Calculated properties

formula; space group; system; method; result
HfTiSSe3; Pm; -; rev-vdW-DF2; D(E) averaged from about 0.2 eV below to about 0.2 eV above E_F 0.182 states/eV per atom
Sn7C; Pmm2; +0.75% [001] uniaxial strain; PBEsol; "D(E) averaged from about 0.2 eV below to about 0.2 eV above E_F 0.222 states/eV per atom; elastic strain energy 0.198 meV atom⁻¹; tension-positive uniaxial stress 0.313 GPa"
Nb4Au; Fmmm; -; r2SCAN; D(E) averaged from about 0.2 eV below to about 0.2 eV above E_F 0.880 states/eV per atom
Sc2FeIr2CoAl2; P-4m2; -; HSE06; "D(E) averaged from about 0.2 eV below to about 0.2 eV above E_F 0.351 states/eV per atom; spin polarization ratio near the Fermi energy -27.58 %; highest spin magnetic moment among all atomic sites 1.726 Bohr magnetons"